Computed values

| Compound | Space group | Method | RPA bulk modulus [GPa] |
|---|---|---|---|
| NiSn | P63/mmc | the RPA on the bulk modulus (on r2SCAN's orbitals) | 122 |